First-principles data

Within GGA-PBEsol, disilver oxide (No. 166) is found to have a D(E) averaged from about 0.2 eV below to about 0.2 eV above E<sub>F</sub> of 0.721 states/eV per atom. Ta<sub>3</sub>Mo (No. 71) (lattice fixed to that of Zr<sub>3</sub>Mo) was studied in GGA-PBEsol, where its lowest optical phonon frequency at Γ (imaginary shown as negative) equals 95.16 cm-1. α-Mg2P2O7 (P21/c) was studied in r²SCAN, where its hole effective mass along the b axis equals 2.3 m0, its m<sub>h</sub>* (14° from c) equals 3.0 m0 and its effective mass of holes at 14° to the bc-plane normal equals 17 m0. BaY<sub>2</sub>TiO<sub>6</sub> (No. 7) was studied in r²SCAN, where its theoretical density equals 5.63 g cm⁻³, its decomposition energy ΔE<sub>d</sub> (compound minus competing phases) equals 95 meV atom⁻¹ and its cohesive energy equals 6.75 eV/atom. Cu4Ga3Ge (R3) was studied in r²SCAN, where its formation energy from the elements equals 0.05 eV/atom. Within r²SCAN, Ti5Nb2Mo5 (C2/m) is found to have an imaginary part of the interband dielectric function at 0.5 eV of 145, an imaginary part of the interband dielectric function at 0.75 eV of 81, an imaginary part of the interband dielectric function at 1 eV of 54, an imaginary part of the interband dielectric function at 1.25 eV of 40, an imaginary part of the interband dielectric function at 1.5 eV of 32 and an imaginary part of the interband dielectric function at 2 eV of 25. YMgPd<sub>4</sub>Ga<sub>2</sub> (No. 166) was studied in r²SCAN, where its imaginary part of the interband dielectric function at 0.5 eV equals 51, its imaginary part of the interband dielectric function at 0.75 eV equals 28, its imaginary part of the interband dielectric function at 1 eV equals 17, its imaginary part of the interband dielectric function at 1.25 eV equals 17, its imaginary part of the interband dielectric function at 1.5 eV equals 13 and its imaginary part of the interband dielectric function at 2 eV equals 6.2. Within r²SCAN, Ru<sub>3</sub>IrO<sub>8</sub> (No. 71) is found to have a vibrational Helmholtz energy A<sub>vib</sub> at 50 K of 79 meV atom⁻¹, a vibrational Helmholtz energy A<sub>vib</sub> at 100 K of 78 meV atom⁻¹, a vibrational Helmholtz energy A<sub>vib</sub> at 200 K of 73 meV atom⁻¹, a vibrational Helmholtz energy A<sub>vib</sub> at 298 K of 61 meV atom⁻¹, a vibrational Helmholtz energy A<sub>vib</sub> at 600 K of -9 meV atom⁻¹ and a vibrational Helmholtz energy A<sub>vib</sub> at 1000 K of -156 meV atom⁻¹.